Simulation summary

crystal & space group & system & method & remark & result & experimental value \\
\hline
Mg$_{2}$Hg$_{2}$STe$_{3}$ & Pmm2 & - & rVV10+SOC & without LO-TO splitting & highest optical phonon frequency at Γ 334 1/cm & - \\
SrYNiO$_{4}$ (strontium yttrium nickel oxide) & I4mm & - & HSE06 & - & computed single-spin-channel band gap 3.59 eV & - \\
TlNiPuF6 & P-31c & - & r2SCAN+U & - & computed band gap 2.14 eV & - \\
Zr$_{4}$AlC$_{3}$ (zirconium aluminum carbide) & P6$_{3}$/mmc & start: r²SCAN & G0W0@r2SCAN & - & quasiparticle renormalization factor Z at E$_{F}$ from G₀W₀ on top of r²SCAN 0.72; G0W0/r2SCAN relative band narrowing at E$_{F}$ -3 %; G0W0 occupied bandwidth (r2SCAN starting point) 6.98 eV & - \\
Sr2Pd3Bi4 & I4/mmm & - & r2SCAN+rVV10 & - & resistivity × MFP, worst axis 212 ×10⁻¹⁶ Ω m² & - \\
intermetallic LaPtGa$_{6}$ & P4/mmm & - & r2SCAN & - & lanthanum electric field gradient (V$_{zz}$) 5.16 ×10²¹ V/m²; La quadrupolar asymmetry parameter η$_{Q}$ 0.00; magnitude of C$_{Q}$(La) 25.7 MHz; highest ν$_{NQR}$(La) 5.51 MHz & - \\
R-Nb2O5 & C2/m & -1.2% uniaxial strain along [001] & GLLB-SC & - & computed band gap 4.53 eV & Nb2O5 (phase not stated): band gap 3.4 eV (n-type) \\
YRhGa$_{3}$Ge (yttrium rhodium gallium germanide) & I4mm & - & r2SCAN & - & optical reflectivity R at 450 nm 54 %; optical reflectivity R at 550 nm 56 %; optical reflectivity R at 633 nm 54 %; optical reflectivity R at 650 nm 54 % & - \\
N2H3I3 & P21/m & neutral H vacancy (site 1 of 2), 32-atom cell, from the pure elements & r2SCAN+D3(BJ) & - & formation energy E$_{f}$ 2.20 eV & - \\
Hf$_{2}$PSe & R3m & - & r2SCAN & metallic, and in good metals electrons carry most of the heat & Pugh's ductility index (B/G) 2.09; longitudinal wave speed c$_{L}$ 4.54 km/s; transverse sound velocity 2.46 km/s; average sound velocity 2.74 km/s; Debye temperature θ$_{D}$ 307 K; κ$_{min}$ 0.74 W/m-K & - \\
orthorhombic ZnNi$_6$B$_2$ & Immm & - & r2SCAN & - & shortest B–B bond length 1.81 angstrom; nearest-neighbour bond length d(Ni–B) 1.99 angstrom; nearest-neighbour bond length d(Ni–Zn) 2.33 angstrom & - \\
β-PbO2 & P42/mnm & +1.5% uniaxial strain along [100], other dimensions held & r2SCAN & - & strain energy 1.499 meV per atom; uniaxial stress (tension positive) 2.253 GPa & - \\
intermetallic Ho$_{3}$Co$_{2}$Zn$_{4}$ & C2/m & - & r2SCAN & - & formation enthalpy -0.25 eV atom⁻¹ & - \\
tungstenite (tungsten disulfide) & P6$_{3}$/mmc & tantalum dopant on a tungsten site (TaW), in the growth limit that most favours this defect & r2SCAN+rVV10 with HSE06 band edges & - & defect formation energy E^f for a mid-gap Fermi level -0.53 eV & - \\
Ni$_{15}$AlSi$_{4}$ (nickel aluminum silicide) & P4/mmm & - & r2SCAN & - & aluminum electric field gradient (V$_{zz}$) 0.12 ×10²¹ V/m²; Al quadrupolar asymmetry parameter η$_{Q}$ 0.00; magnitude of C$_{Q}$(Al) 0.415 MHz; highest ν$_{NQR}$(Al) 0.125 MHz & - \\
FeRu6Al5 & Immm & 99Ru Mössbauer spectrum & r2SCAN & - & average isomer shift relative to Ru metal -0.34 mm/s & - \\
Zr$_{2}$Ta$_{2}$CoIrSi$_{4}$ & C222 & - & LDA & doubtful: it includes the strain energy of another functional's geometry & formation enthalpy -0.52 eV atom⁻¹ & - \\
intermetallic Co$_{3}$NiRh$_{4}$ & I4/mmm & - & r2SCAN & - & optical reflectivity R at 450 nm 66 %; optical reflectivity R at 550 nm 68 %; optical reflectivity R at 633 nm 68 %; optical reflectivity R at 650 nm 68 % & - \\
LaPaN$_{2}$Se & I4mm & - & r2SCAN & - & convex hull distance ΔE$_{hull}$ 48 meV per atom; cohesion energy 6.52 eV atom⁻¹; ρ 8.08 g/cm3; SOC-corrected formation energy -2.053 eV atom⁻¹ & - \\
intermetallic Sc$_{2}$AgGa & Fm$\bar{3}$m & - & r2SCAN & - & mean Sc Bader volume 12.1 Å3; mean Ag Bader volume 26.3 Å3; mean Ga Bader volume 27.1 Å3 & - \\
Ni4ZnAl3 & P4/mmm & - & TPSS & - & computed band gap 0.00 eV & - \\
Ag$_{3}$InCl$_{7}$ (silver indium chloride) & Cm & - & r2SCAN+rVV10 & - & resistivity × MFP, worst axis 419 ×10⁻¹⁶ Ω m² & - \\
intermetallic TiCo$_{6}$Al & P4/mmm & - & r2SCAN & - & interband contribution to ε$_{2}$ at 0.5 eV 50; interband contribution to ε$_{2}$ at 0.75 eV 53; interband contribution to ε$_{2}$ at 1 eV 55; interband contribution to ε$_{2}$ at 1.25 eV 43; interband contribution to ε$_{2}$ at 1.5 eV 38; interband contribution to ε$_{2}$ at 2 eV 29 & - \\
Zr8NO3 & C2/m & neutral O vacancy (site 1 of 2), 36-atom cell, from the pure elements & LDA & doubtful: it includes the strain energy of another functional's geometry & formation energy E$_{f}$ 6.38 eV & - \\